According to HSE06, GeNb3Si2Zr3 (P-62m, no. 189) has a unit cell volume (Z = 1) of 163.5 Å³. According to SevenNet-l3i5 (machine-learned potential), BaNiO5Yb2 (Immm, no. 71) has a unit cell volume (Z = 2) of 234.5 Å³. According to r2SCAN, Ag2CdGd2 (P4/mbm, no. 127) has a unit cell volume of 244.5 Å³ and a number of atoms in the cell of 10. According to LDA, SnZnTe2 (R3m) has a unit cell volume (hexagonal axes, 12 atoms) of 363.3 Å³. At the optB88-vdW level, Ag2NbP2S8 (Pnma, no. 62) shows a unit cell volume of 2239 Å³ and a number of atoms in the cell of 104. At the SevenNet-l3i5 (machine-learned potential) level, Ga3InP2Sb2 (Fmm2, no. 42) shows a unit cell volume of 845.5 Å³ and a number of atoms in the cell of 32. According to r2SCAN, AlGa2InSb4 (I-4, no. 82) has a unit cell volume (16 atoms) of 487.4 Å³. According to HSE06, CaIn4Ti2 (I4/mmm, no. 139) has a unit cell volume of 310.0 Å³ and a number of formula units Z of 2. According to PET-OMAD-S (machine-learned potential), Hf2N4TiZr (Cmmm, no. 65) has a unit cell volume of 175.6 Å³ and a number of formula units Z of 2. At the PET-OMAD-S (machine-learned potential) level, GeNbW (P-62m, no. 189) shows a unit cell volume of 142.3 Å³ and a number of atoms in the cell of 9. According to PBE, OsTa (Pmma, no. 51) has a unit cell volume (Z = 2) of 65.12 Å³ and a volume per atom of 16.28 Å³. According to PBEsol, N4Ti3Zr (C2/m, no. 12) has a unit cell volume of 159.6 Å³ and a number of formula units Z of 2. According to r2SCAN, CoSiZr (P4/nmm, no. 129) has a unit cell volume (6 atoms) of 89.64 Å³. According to AM05, B2 AlRu (Pm-3m, no. 221) has a unit cell volume (2 atoms) of 26.30 Å³ and a volume per atom of 13.15 Å³. At the PET-OMat-S (machine-learned potential) level, B8Ti3Zr (P6/mmm, no. 191) shows a unit cell volume of 108.5 Å³, a number of formula units Z of 1 and a volume per atom of 9.038 Å³. At the PBE level, NiAs-type BiNi (P63/mmc) shows a unit cell volume of 79.57 Å³ and a number of formula units Z of 2. According to PBE, D022 Al3Ta has a unit cell volume of 127.4 Å³ and a number of atoms in the cell of 8. At the r2SCAN level, CuMgPd14 (Amm2, no. 38) shows a unit cell volume (Z = 2) of 474.2 Å³. At the r2SCANh level, Se5Th2 (Pbcn, no. 60) shows a unit cell volume (28 atoms) of 689.6 Å³. According to r2SCAN, Sc4Ta2B6N3 (P-3m1) has a unit cell volume (Z = 1) of 152.2 Å³. According to r2SCAN+D3(BJ)-ATM, Cl6KV (F-43m, no. 216) has a unit cell volume of 877.3 Å³, a number of formula units Z of 4 and a volume per atom of 27.42 Å³. According to PET-OMat-S (machine-learned potential), AlAsGa3P3 (Pmm2, no. 25) has a unit cell volume of 172.2 Å³ and a number of formula units Z of 1. According to MACE-MPA-0 (machine-learned potential), CuW (P4/nmm, no. 129) has a unit cell volume (Z = 2) of 56.15 Å³. According to r2SCAN+U, LiMn3O6 (Pnnm, no. 58) has a unit cell volume (Z = 2) of 196.4 Å³. At the PBEsol level, Al4As3P (P6_3mc, no. 186) shows a unit cell volume of 356.3 Å³ and a number of formula units Z of 2. At the PET-OMat-S+D3(BJ) (machine-learned potential) level, Bi6PbS10 (R-3m, no. 166) shows a unit cell volume (hexagonal axes) of 1304 Å³ and a number of atoms in the cell of 51. According to PBE+D4, Cu2NCl (C2) has a unit cell volume (8 atoms) of 116.8 Å³ and a volume per atom of 14.60 Å³. According to LDA, ilmenite KO3Sb has a unit cell volume (hexagonal axes) of 452.3 Å³ and a number of formula units Z of 6. According to LDA, Hf2N3Zr2 (R3m, no. 160) has a unit cell volume (hexagonal axes, Z = 3) of 272.5 Å³. At the PBEsol+D3 level, BeHg3S3Te (R3m, no. 160) shows a unit cell volume (hexagonal axes, 24 atoms) of 561.7 Å³ and a volume per atom of 23.40 Å³. At the r2SCAN level, Fe3Ho2Mg (R-3m, no. 166) shows a unit cell volume (hexagonal axes) of 325.1 Å³, a number of formula units Z of 3 and a volume per atom of 18.06 Å³. According to PBE+U, Co5HgO8 (F-43m, no. 216) has a unit cell volume (Z = 4) of 580.2 Å³ and a volume per atom of 10.36 Å³.